crystal, space group, functional, result
C22H16O, P-1, r2SCAN+rVV10, density-of-states mass of conduction electrons 14 m₀; effective density of states in the conduction band at 300 K 1.3e+21 cm^-3; energy difference between the first and second conduction bands 0.02 eV; hole effective mass m_h* 3.9 m₀; density of states effective mass of holes 3.2 m₀; N_V (300 K) 1.4e+20 cm^-3
AsHgNaO4, Cmcm, r²SCAN, density-of-states mass of conduction electrons 0.39 m₀; effective density of states in the conduction band at 300 K 6.1e+18 cm^-3; energy difference between the first and second conduction bands 1.77 eV; hole effective mass m_h* 1.7 m₀; density of states effective mass of holes 3.7 m₀; N_V (300 K) 1.8e+20 cm^-3
Fr2H4Mg, I4/mmm, r²SCAN, density-of-states mass of conduction electrons 1.0 m₀; effective density of states in the conduction band at 300 K 2.7e+19 cm^-3; energy difference between the first and second conduction bands 1.41 eV; hole effective mass m_h* 1.1 m₀; density of states effective mass of holes 3.4 m₀; N_V (300 K) 1.6e+20 cm^-3
O8OsRaSr2, P2/m, r²SCAN, density-of-states mass of conduction electrons 1.5 m₀; effective density of states in the conduction band at 300 K 4.8e+19 cm^-3; energy difference between the first and second conduction bands 0.30 eV; hole effective mass m_h* 4.8 m₀; density of states effective mass of holes 7.9 m₀; N_V (300 K) 5.6e+20 cm^-3
TlScF4, C2/c, r²SCAN, density-of-states mass of conduction electrons 3.0 m₀; effective density of states in the conduction band at 300 K 1.3e+20 cm^-3; energy difference between the first and second conduction bands 0.05 eV; hole effective mass m_h* 2.3 m₀; density of states effective mass of holes 2.6 m₀; N_V (300 K) 1e+20 cm^-3
Ca2InO6Rh, P2_1/c, r²SCAN, density-of-states mass of conduction electrons 3.9 m₀; effective density of states in the conduction band at 300 K 1.9e+20 cm^-3; energy offset of the next same-spin conduction band 0.02 eV; hole effective mass m_h* 4.4 m₀; density of states effective mass of holes 6.2 m₀; N_V (300 K) 3.9e+20 cm^-3
Ge2La6S14Ti, P3, r²SCAN, density-of-states mass of conduction electrons 2.0 m₀; effective density of states in the conduction band at 300 K 7.3e+19 cm^-3; energy offset of the next same-spin conduction band 0.06 eV; density of states effective mass of holes 14 m₀; N_V (300 K) 1.3e+21 cm^-3; energy separation to the next valence band of the same spin 0.00 eV
Br6In2Na3Tl, C2/m, r2SCAN+rVV10, density-of-states mass of conduction electrons 1.2 m₀; effective density of states in the conduction band at 300 K 3.4e+19 cm^-3; energy difference between the first and second conduction bands 0.11 eV; hole effective mass m_h* 0.92 m₀; density of states effective mass of holes 1.4 m₀; N_V (300 K) 4.2e+19 cm^-3